Formula & Symmetry & Theory & Remark & Magnetic moment [μB/formula unit] \\
\hline
La2Ce2TiN5 & Immm & PBEsol & - & 0.00 \\
Y$_{2}$ZnGe$_{3}$ & Pnma, no. 62 & r2SCAN & - & 0.00 \\
ilmenite cobalt metastannate & R$\bar{3}$, no. 148 & PBE+U & - & 0.00 \\
Sr$_{2}$Zn$_{2}$ZrN$_{4}$ & R$\bar{3}$m, no. 166 & r2SCAN & - & 0.00 \\
CuWO$_{3}$F$_{2}$ & P2$_{1}$/m, no. 11 & HSE06 & other calculations of this phase find no net moment & 1.00 \\
FeAg$_{8}$ & I4/mmm, no. 139 & PBEsol+SOC & another spin order may be lower & 2.96 \\
HgTaS3 & Cmcm & rev-vdW-DF2 & - & 0.00 \\
CuBeSi & F$\bar{4}$3m, no. 216 & r2SCAN & - & 0.00 \\
GaAlSb$_{2}$ & I$\bar{4}$2d, no. 122 & r²SCAN+rVV10 & - & 0.00 \\
FeSbO4 & P21/c & r²SCAN+U & - & 0.00 \\
NdMg$_{3}$ & Fm$\bar{3}$m, no. 225 & r2SCAN & 4f moments left out & 0.00 \\
Er3RhB4 & Pmmm & PBEsol & 4f moments left out & 0.00 \\